Simulation summary

crystal & symmetry & functional & result \\
\hline
Zr2Pd & C2/m & PET-OMat-S (machine-learned potential) & volume of the unit cell 120.8 Å³; number of formula units Z 2; volume per atom 20.13 Å³ \\
ordered GaBr$_{0.25}$Cl$_{0.75}$ & Cm, No. 8 & rVV10 & cell volume 433.1 Å³; number of atoms in the cell 16; volume per atom 27.07 Å³ \\
ReWTaP$_3$ & Cm, No. 8 & DFT-r2SCAN & unit cell volume (Z = 2) 176.4 Å³ \\
SrCs$_2$Ge$_2$Se$_2$S$_2$ & C2/m, No. 12 & DFT-PBEsol & unit cell volume (Z = 2) 535.8 Å³ \\
tantalum monoarsenide (TaAs) & P6$_3$/mmc, No. 194 & PET-OMat-S (machine-learned potential) & unit cell volume (4 atoms) 70.14 Å³ \\
CaGe4O9 & C2 & MACE-MPA-0 (machine-learned potential) & unit cell volume (Z = 2) 352.4 Å³ \\
wurtzite BAs & P63mc & r²SCAN+D3(BJ) & unit cell volume 54.10 Å³; number of atoms in the cell 4 \\
Ga & I-43d & DFT-PBEsol & cell volume V 214.0 Å³; number of atoms in the cell 12; volume per atom 17.83 Å³ \\